DFT results

r²SCAN run on NiCu3 [Cmmm] finished: energy above hull = 24 meV/atom, cohesive energy = 4.06 eV/atom, states at Fermi level = 0.47 per eV per atom, unenhanced Sommerfeld coefficient = 4.40 mJ/(mol K²), density = 9.31 g/cm³